DFT results

Rb2Al2Sb2O7 (P-3m1)
functional: BSE on r2SCAN
oxygen K-edge XANES linear dichroic signal: 2.01 Mb
BSE depth of the lowest-energy O K-edge XAS peak below the CBM: 1.9 eV